We ran r2SCAN+rVV10 on HgK2Rb2Sb2 (R-3m) (calculated at 300 K) and found that its frequency below which heat is carried (50%) is 20 cm-1 and its frequency below which heat is carried (90%) is 51 cm-1.
We ran r2SCAN on CuSi3Sr2Zn4 (P-4m2) and found that its resistivity times mean free path along worst axis is 41.1 ×10⁻¹⁶ Ω m².
When PaAl2Ge (P4/mmm) is calculated with r2SCAN, the magnetic moment is 0.00 μB/atom.
We ran HSE06 + spin-orbit coupling on electron carriers in CaN2Zn2 (P-3m1) and found that its highest power factor over relaxation time (300 K) is 1.7 ×10¹⁰ W/(m K² s), its highest power factor over relaxation time (600 K) is 4.7 ×10¹⁰ W/(m K² s) and its highest power factor over relaxation time (900 K) is 8.5 ×10¹⁰ W/(m K² s).
When MgZn3Se2Te2 (P3m1) is calculated with PBEsol0, the computed band gap is 2.23 eV.
We ran HSE06 + spin-orbit coupling on electron carriers in BiScSe3 (R3m) and found that its highest power factor over relaxation time (with a coefficient of at least 100 microvolt per K, 300 K) is 2.2 ×10¹⁰ W/(m K² s).
When a CSi3Sr2Th3(10-12) slab (P63/mcm) is calculated with r2SCAN, the surface energy is 0.93 J/m2.
We ran r2SCAN+U shifted to the HSE06 gap on BaAgFeF7 (Cc) and found that its onset of direct absorption at 1 per μm is 3.18 eV, its computed onset above band gap is 0.06 eV, its onset of direct absorption at 10 per μm is 4.70 eV, its direct absorption at 589 nm is 0.00 per μm and its efficiency of an ideal solar cell 0.5 μm thick by direct absorption is 1.5 %.